formula; symmetry; theory; unit cell volume [Å³]; number of formula units Z
InGaO₂; P4mm; rev-vdW-DF2; 65.16; 1